Calculated properties

r²SCAN+rVV10 predicts that Tl3YPu2Se6 (C2/m, no. 12) has a density of states effective mass for electrons of 6.6 m_e, a N_c at 300 K of 4.3e+20 per cm³, an energy difference from the first conduction band to the next with the same spin of 0.02 eV, a hole mass of 25 m_e, a density of states effective mass of holes of 9.3 m_e and an effective valence band density of states (300 K) of 7.1e+20 per cm³.
r²SCAN+rVV10 gives LaZnInTe3 (Cmcm, no. 63) a density of states effective mass for electrons of 0.99 m_e, a N_c at 300 K of 2.5e+19 per cm³, a ΔE to next CB of 0.00 eV, a hole mass of 0.45 m_e, a density of states effective mass of holes of 0.73 m_e and an effective valence band density of states (300 K) of 1.6e+19 per cm³.
r²SCAN+rVV10 gives Cs2CdGeS4 (Fddd, no. 70) a density of states effective mass for electrons of 0.90 m_e, a N_c at 300 K of 2.1e+19 per cm³, a ΔE to next CB of 0.07 eV, a hole mass of 1.7 m_e, a density of states effective mass of holes of 2.9 m_e and an effective valence band density of states (300 K) of 1.2e+20 per cm³.
r²SCAN+rVV10 gives Tl3Tb2ErSe6 (C2/m, no. 12) a density of states effective mass for electrons of 3.2 m_e, a N_c at 300 K of 1.5e+20 per cm³, a ΔE to next CB of 0.02 eV, a hole mass of 0.28 m_e, a density of states effective mass of holes of 0.30 m_e and an effective valence band density of states (300 K) of 4.2e+18 per cm³.
r²SCAN gives SrAlNbO5 (C2/c, no. 15) a density of states effective mass for electrons of 3.7 m_e, a N_c at 300 K of 1.8e+20 per cm³, a ΔE to next CB of 0.00 eV, a hole mass of 2.9 m_e, a density of states effective mass of holes of 4.7 m_e and an effective valence band density of states (300 K) of 2.6e+20 per cm³.
r²SCAN predicts that Cu2HfTeSe2 (C2/m, no. 12) has a density of states effective mass for electrons of 1.0 m_e, a N_c at 300 K of 2.6e+19 per cm³, a ΔE to next CB of 0.40 eV, a hole mass of 0.29 m_e, a density of states effective mass of holes of 0.54 m_e and an effective valence band density of states (300 K) of 1e+19 per cm³.
r²SCAN+rVV10 gives Tl4GeSiS6 (P1) a density of states effective mass for electrons of 0.90 m_e, a N_c at 300 K of 2.1e+19 per cm³, a ΔE to next CB of 0.85 eV, a hole mass of 0.97 m_e, a density of states effective mass of holes of 1.9 m_e and an effective valence band density of states (300 K) of 6.4e+19 per cm³.
r²SCAN+rVV10 predicts that Ca5SnTe6 (C2/m, no. 12) has a density of states effective mass for electrons of 0.95 m_e, a N_c at 300 K of 2.3e+19 per cm³, a ΔE to next CB of 0.47 eV, a hole mass of 1.5 m_e, a density of states effective mass of holes of 2.3 m_e and an effective valence band density of states (300 K) of 8.6e+19 per cm³.
r²SCAN predicts that K3HgF6 (P21/c, no. 14) has a density of states effective mass for electrons of 7.4 m_e, a N_c at 300 K of 5e+20 per cm³, an energy difference from the first conduction band to the next with the same spin of 0.00 eV, a separation between the spin-up and spin-down conduction band minima of 3.94 eV, a hole mass of 7.8 m_e and a density of states effective mass of holes of 8.9 m_e.
r²SCAN predicts that cation-ordered rock-salt Li3NbO4 has a density of states effective mass for electrons of 3.0 m_e, a N_c at 300 K of 1.3e+20 per cm³, a ΔE to next CB of 0.00 eV, a hole mass of 9.4 m_e, a density of states effective mass of holes of 17 m_e and an effective valence band density of states (300 K) of 1.7e+21 per cm³.
r²SCAN gives LiZn(SO4)F (Pnma, no. 62) a density of states effective mass for electrons of 0.54 m_e, a N_c at 300 K of 9.9e+18 per cm³, a ΔE to next CB of 1.41 eV, a hole mass of 1.9 m_e, a density of states effective mass of holes of 3.9 m_e and an effective valence band density of states (300 K) of 1.9e+20 per cm³.
r²SCAN+U predicts that Sr2MnAmO6 (Fm-3m, no. 225) has a density of states effective mass for electrons of 5.9 m_e, a N_c at 300 K of 3.6e+20 per cm³, an energy difference from the first conduction band to the next with the same spin of 0.09 eV, a hole mass of 0.44 m_e, a density of states effective mass of holes of 1.8 m_e and an effective valence band density of states (300 K) of 6.2e+19 per cm³.
r²SCAN+rVV10 gives Rb3TcCl7 (Cm, no. 8) a density of states effective mass for electrons of 22 m_e, a N_c at 300 K of 2.5e+21 per cm³, an energy difference from the first conduction band to the next with the same spin of 0.00 eV, a hole mass of 20 m_e, a density of states effective mass of holes of 11 m_e and an effective valence band density of states (300 K) of 9.3e+20 per cm³.
r²SCAN gives SrBO2(OH) (P21/c, no. 14) a density of states effective mass for electrons of 0.51 m_e, a N_c at 300 K of 9.2e+18 per cm³, a ΔE to next CB of 1.18 eV, a hole mass of 2.8 m_e, a density of states effective mass of holes of 6.2 m_e and an effective valence band density of states (300 K) of 3.8e+20 per cm³.
r²SCAN+rVV10 gives Rb3Cu3As2 (R-3m, no. 166) a density of states effective mass for electrons of 1.0 m_e, a N_c at 300 K of 2.6e+19 per cm³, a ΔE to next CB of 0.33 eV, a hole mass of 1.3 m_e, a density of states effective mass of holes of 4.2 m_e and an effective valence band density of states (300 K) of 2.1e+20 per cm³.
r²SCAN predicts that SrCaFe2As2F2 (P4mm, no. 99) has a density of states effective mass for electrons of 3.7 m_e, a N_c at 300 K of 1.8e+20 per cm³, an energy difference from the first conduction band to the next with the same spin of 0.01 eV, a hole mass of 0.77 m_e, a density of states effective mass of holes of 1.8 m_e and an effective valence band density of states (300 K) of 6.1e+19 per cm³.
r²SCAN gives Pt2AuS4 (P2/m, no. 10) a density of states effective mass for electrons of 0.50 m_e, a N_c at 300 K of 8.9e+18 per cm³, a ΔE to next CB of 0.16 eV, a hole mass of 0.90 m_e, a density of states effective mass of holes of 1.1 m_e and an effective valence band density of states (300 K) of 3.1e+19 per cm³.
r²SCAN+rVV10 gives CsKPdCl6 (P312, no. 149) a density of states effective mass for electrons of 14 m_e, a N_c at 300 K of 1.3e+21 per cm³, a ΔE to next CB of 0.00 eV, a hole mass of 18 m_e, a density of states effective mass of holes of 15 m_e and an effective valence band density of states (300 K) of 1.4e+21 per cm³.
r²SCAN predicts that Sr3IO7 (Cm, no. 8) has a density of states effective mass for electrons of 20 m_e, a N_c at 300 K of 2.3e+21 per cm³, an energy difference from the first conduction band to the next with the same spin of 1.29 eV, a hole mass of 10 m_e, a density of states effective mass of holes of 7.4 m_e and an effective valence band density of states (300 K) of 5.1e+20 per cm³.
r²SCAN predicts that Rb4LiPu3O12 (Fmm2, no. 42) has a density of states effective mass for electrons of 3.8 m_e, a N_c at 300 K of 1.9e+20 per cm³, an energy difference from the first conduction band to the next with the same spin of 0.09 eV, a hole mass of 8.1 m_e, a density of states effective mass of holes of 7.5 m_e and an effective valence band density of states (300 K) of 5.2e+20 per cm³.
r²SCAN+rVV10 predicts that K4AgAuP2 (C2/m, no. 12) has a density of states effective mass for electrons of 0.44 m_e, a N_c at 300 K of 7.3e+18 per cm³, a ΔE to next CB of 0.54 eV, a hole mass of 3.0 m_e, a density of states effective mass of holes of 3.6 m_e and an effective valence band density of states (300 K) of 1.7e+20 per cm³.
r²SCAN+rVV10 predicts that KBe2PuCl8 (R-3) has a density of states effective mass for electrons of 12 m_e, a N_c at 300 K of 1e+21 per cm³, an energy difference from the first conduction band to the next with the same spin of 0.00 eV, a separation between the spin-up and spin-down conduction band minima of 1.65 eV, a density of states effective mass of holes of 16 m_e and an effective valence band density of states (300 K) of 1.6e+21 per cm³.
r²SCAN predicts that CsNaTiF6 (Pbcm) has a density of states effective mass for electrons of 39 m_e, a N_c at 300 K of 6e+21 per cm³, a ΔE to next CB of 0.00 eV, a hole mass of 14 m_e, a density of states effective mass of holes of 15 m_e and an effective valence band density of states (300 K) of 1.4e+21 per cm³.
r²SCAN+rVV10 gives C13H11Cl2N3O3 (P21, no. 4) a density of states effective mass for electrons of 8.4 m_e, a N_c at 300 K of 6.1e+20 per cm³, a ΔE to next CB of 0.00 eV, a hole mass of 5.5 m_e, a density of states effective mass of holes of 7.8 m_e and an effective valence band density of states (300 K) of 5.5e+20 per cm³.
r²SCAN+rVV10 gives Cs2ZnBr4 (Pnma, no. 62) a density of states effective mass for electrons of 0.38 m_e, a N_c at 300 K of 5.8e+18 per cm³, a ΔE to next CB of 0.54 eV, a hole mass of 1.4 m_e, a density of states effective mass of holes of 2.7 m_e and an effective valence band density of states (300 K) of 1.1e+20 per cm³.
r²SCAN+U gives ZnMnTeO6 (P-31c, no. 163) a density of states effective mass for electrons of 3.3 m_e, a N_c at 300 K of 1.5e+20 per cm³, an energy difference from the first conduction band to the next with the same spin of 0.02 eV, a hole mass of 3.9 m_e, a density of states effective mass of holes of 4.8 m_e and an effective valence band density of states (300 K) of 2.6e+20 per cm³.
r²SCAN+rVV10 predicts that C18S2F10 (P-1, no. 2) has a density of states effective mass for electrons of 3.0 m_e, a N_c at 300 K of 1.3e+20 per cm³, a ΔE to next CB of 0.45 eV, a hole mass of 5.1 m_e, a density of states effective mass of holes of 5.9 m_e and an effective valence band density of states (300 K) of 3.6e+20 per cm³.
r²SCAN+rVV10 predicts that RbAuGeSe3 (C2/m, no. 12) has a density of states effective mass for electrons of 0.57 m_e, a N_c at 300 K of 1.1e+19 per cm³, a ΔE to next CB of 0.37 eV, a hole mass of 1.0 m_e, a density of states effective mass of holes of 1.6 m_e and an effective valence band density of states (300 K) of 4.9e+19 per cm³.
r²SCAN+rVV10 predicts that CeOAt (P4/nmm, no. 129) has a density of states effective mass for electrons of 4.9 m_e, a N_c at 300 K of 2.7e+20 per cm³, an energy difference from the first conduction band to the next with the same spin of 0.00 eV, a density of states effective mass of holes of 41 m_e, an effective valence band density of states (300 K) of 6.6e+21 per cm³ and an energy separation to the next valence band of the same spin of 0.00 eV.
r²SCAN+rVV10 predicts that Ag4ICl3 (I-42m, no. 121) has a density of states effective mass for electrons of 0.28 m_e, a N_c at 300 K of 3.7e+18 per cm³, a ΔE to next CB of 2.96 eV, a hole mass of 1.4 m_e, a density of states effective mass of holes of 2.9 m_e and an effective valence band density of states (300 K) of 1.2e+20 per cm³.
r²SCAN+U predicts that BaBe2VF8 (R-3, no. 148) has a density of states effective mass for electrons of 0.35 m_e, a N_c at 300 K of 5.2e+18 per cm³, an energy difference from the first conduction band to the next with the same spin of 0.28 eV, a separation between the spin-up and spin-down conduction band minima of 0.30 eV, a density of states effective mass of holes of 19 m_e and an effective valence band density of states (300 K) of 2.1e+21 per cm³.
r²SCAN+rVV10 predicts that Fr2YbCl4 (I4/mmm, no. 139) has a density of states effective mass for electrons of 0.37 m_e, a N_c at 300 K of 5.7e+18 per cm³, a ΔE to next CB of 0.77 eV, a density of states effective mass of holes of 37 m_e, an effective valence band density of states (300 K) of 5.7e+21 per cm³ and an E(VB) − E(VB−1) of 0.00 eV.